Computed values

Calculations on Zr₄Co₄Si₇ (I4/mmm) with DFT (r2SCAN) yield an absorption of a small sphere in water (400 to 700 nm) of 13 μm²/μm³ and an absorption of a small sphere in water (700 to 1350 nm) of 6.1 μm²/μm³.